DFT results

Calculations on LiMgCd3Zn3InS9 (space group #6) with r2SCAN+rVV10 yield a unit-cell volume of 799.2 Å³, a number of atoms in the cell of 36 and a volume per atom of 22.20 Å³.
Calculations on AlGaN2 (space group #156) with rev-vdW-DF2 yield a unit cell volume of 126.6 Å³ and a number of formula units Z of 3.
Calculations on BaSrAuP (space group F-43m) with MACE-MPA-0 (machine-learned potential) yield a cell volume V (16 atoms) of 468.8 Å³ and a volume per atom of 29.30 Å³.
Calculations on YAgCuSi2 (space group #119) with DFT-r2SCAN yield a volume of the unit cell of 170.2 Å³, a number of atoms in the cell of 10 and a volume per atom of 17.02 Å³.